First-principles data

We ran r²SCAN on CrPd7Cu4 (C2/m) and found that its ρλ along the worst axis is 28.1 ×10⁻¹⁶ Ω m².